Formula  Symmetry  Functional  Remark  Result
W₄IrRh₃  Fmm2, no. 42  SG4  -  cell volume V 465.3 Å³; number of formula units Z 4
Rb₄HgP₂  R-3m, no. 166  PET-OMAD-S (machine-learned potential)  -  unit cell volume (hexagonal axes, 21 atoms) 814.6 Å³
Ni3Ir4  I4/mmm  PBEsol  -  unit cell volume (Z = 2) 176.2 Å³
LuCu₃In₂O₆  C2/m, no. 12  r2SCAN+U  -  unit cell volume 336.2 Å³; number of formula units Z 2
Rb2KAlF6  Fm-3m  TPSS  -  cell volume (Z = 4) 684.5 Å³; volume per atom 17.11 Å³
RbKMnFe4O9  Cmcm  r2SCAN+U  -  unit-cell volume 847.4 Å³; number of formula units Z 4
Na₃PdIn₃O₈  R-3m, no. 166  r2SCAN  -  unit cell volume (hexagonal axes, Z = 3) 577.8 Å³
ZnZrO₃  R3c, no. 161  PBEsol  -  conventional cell volume (hexagonal axes) 348.4 Å³; number of atoms in the cell 30; volume per atom 11.61 Å³
Sr₄CaCu  P4/mmm, no. 123  HSEsol  -  cell volume V (6 atoms) 254.8 Å³
Ho3Co6In5  Immm  PBE  -  cell volume (Z = 2) 518.3 Å³; volume per atom 18.51 Å³
Hf₄AlSnC₂  P-6m2, no. 187  r2SCAN  -  cell volume V 135.4 Å³; number of atoms in the cell 8
LaDyAl₂O₆  R32, no. 155  r2SCAN  -  unit cell volume (hexagonal axes, Z = 3) 315.6 Å³
half-Heusler LiCdP  -  r2SCAN+D3(BJ)  -  unit cell volume 221.5 Å³; number of formula units Z 4
InGaAl₂O₆  R3, no. 146  PBEsol  -  cell volume (hexagonal axes, 30 atoms) 294.7 Å³
Na₆AgAuO₂  Fm-3m, no. 225  BLYP+D3(BJ)  -  conventional cell volume (Z = 4) 708.8 Å³
AgSe  Pnma  PET-OMAD-S+D3(BJ) (machine-learned potential)  doubtful: it relaxed to a cell whose proportions differ from the given one's by over 8%  cell volume 617.5 Å³; number of formula units Z 16
ZrIrAuIn  F-43m, no. 216  optB86b-vdW  -  unit cell volume (16 atoms) 293.4 Å³
LiBC  P63/mmc  r2SCAN  -  cell volume 45.66 Å³; number of formula units Z 2
PtCu₂Ti  F-43m, no. 216  SevenNet-0 (machine-learned potential)  -  unit cell volume 222.4 Å³; number of formula units Z 4
Cu₂GaVS₄  I-4, no. 82  r2SCAN  -  volume of the conventional unit cell 299.3 Å³; number of atoms in the cell 16
CaHfN₂  I4₁/amd, no. 141  PET-MAD-S 1.6 (machine-learned potential)  -  volume of the unit cell 205.5 Å³; number of atoms in the cell 16
CdMg3Te4  Pmm2  LDA  -  unit-cell volume 258.7 Å³; number of formula units Z 1
CuIn₄  I4/mmm, no. 139  PBE  -  unit cell volume 236.0 Å³; number of atoms in the cell 10
FeSbS  P2₁/c, no. 14  PBEsol  -  volume of the conventional unit cell 191.8 Å³; number of atoms in the cell 12
Fe₈Co₂Si  C2/m, no. 12  r2SCAN  -  cell volume 252.8 Å³; number of atoms in the cell 22
WMoS₂Te₂  P-6m2, no. 187  LDA  -  unit-cell volume (6 atoms) 122.0 Å³; volume per atom 20.34 Å³
MnNi₂Cu  I4/mmm, no. 139  r2SCAN  -  volume of the unit cell (8 atoms) 91.47 Å³; volume per atom 11.43 Å³
Hg₂SeTe  P3m1, no. 156  PBE  -  unit cell volume 135.5 Å³; number of atoms in the cell 4
anatase TiO2  I41/amd  PET-OMat-S (machine-learned potential)  -  unit cell volume (Z = 4) 140.7 Å³
rock-salt PbTe  Fm-3m, no. 225  PBEsol  -  volume of the unit cell (Z = 4) 265.7 Å³
W₆PtCo  Pm-3, no. 200  EAM (force field)  -  unit cell volume (Z = 1) 128.9 Å³; volume per atom 16.11 Å³
InGa3O6  R-3  r2SCAN  -  cell volume (hexagonal axes, 60 atoms) 622.8 Å³; volume per atom 10.38 Å³